Calculated properties

* MnTaNbO6 (No. 18): r²SCAN+U cell volume V (36 atoms) 425.5 Å³
* Ti6FeSn2 (No. 189): r²SCAN cell volume V (9 atoms) 157.9 Å³
* Zn2Ni3O8 (No. 12): r²SCAN+U unit cell volume 251.9 Å³, number of atoms in the cell 26
* Bi2O2Se (No. 139): TM unit-cell volume 183.8 Å³, number of formula units Z 2
* LaPdAu2 (No. 160): r²SCAN volume of the unit cell (hexagonal axes, Z = 3) 267.2 Å³, volume per atom 22.27 Å³
* MgRuP2 (No. 160): PET-OMat-S (machine-learned potential) volume of the unit cell (hexagonal axes) 249.0 Å³, number of atoms in the cell 12, volume per atom 20.75 Å³
* ErEuPd8B2 (No. 191): PBE+U volume of the conventional unit cell 196.9 Å³, number of atoms in the cell 12
* Cd5S4Se (I4/mmm): rSCAN unit cell volume 418.1 Å³, number of formula units Z 2